Al2S2Se in #44 by r2SCAN => hole eff. mass (directional harmonic avg.) 0.816 m₀, GH 23.50 GPa, Young's modulus (Voigt–Reuss–Hill average) 57.84 GPa, νH 0.231, polycrystalline longitudinal elastic wave velocity vl 4.838 km/s
PtHf2S6 in #148 by LDA => hole eff. mass (directional harmonic avg.) 0.537 m₀
Cs2MgPbSe2S2 in C2 by PBEsol => hole eff. mass (directional harmonic avg.) 0.721 m₀, GH 10.91 GPa, Young's modulus (Voigt–Reuss–Hill average) 27.90 GPa, frequency of the highest optical mode at Γ in the computed cell 308.2 1/cm, mixing enthalpy with respect to I-42m Cs2MgPbSe4 and I-42m Cs2MgPbS4 4.037 meV atom⁻¹, νH 0.279
C14H8O2 in #14 by MS1 (remark: doubtful) => hole eff. mass (directional harmonic avg.) 2.881 m₀
C6H2Cl2N2O in #19, cell parameters taken from C6H2Br2N2O by LDA (remark: doubtful) => hole eff. mass (directional harmonic avg.) 7.773 m₀
Au2SnF8 in #2, ultrathin sheet, 2-layer-thick film by r²SCAN+D3(BJ)-ATM (remark: doubtful) => hole eff. mass (directional harmonic avg.) 5.767 m₀
InAlW2S8 in #8 by r²SCAN-L => hole eff. mass (directional harmonic avg.) 0.504 m₀, median optical transition energy 2.160 eV
ordered Sn0.2Si0.8C in #82 by LDA => hole eff. mass (directional harmonic avg.) 0.486 m₀
Al5InP6 in #21 by PBEsol => hole eff. mass (directional harmonic avg.) 0.365 m₀, GH 42.97 GPa, Young's modulus (Voigt–Reuss–Hill average) 110.0 GPa, νH 0.280, theoretical Vickers hardness (Hv, empirical model) 6.488 GPa
VNO in #109 by r²SCAN+rVV10 => hole eff. mass (directional harmonic avg.) 0.412 m₀
TaNbP2O10 in Amm2 by N12 => hole eff. mass (directional harmonic avg.) 1.909 m₀
CaBa2Se3 in #164 by LDA => hole eff. mass (directional harmonic avg.) 0.413 m₀, GH 26.69 GPa, Young's modulus (Voigt–Reuss–Hill average) 67.40 GPa, elastic tensor component C11 78.55 GPa, elastic tensor component C12 26.51 GPa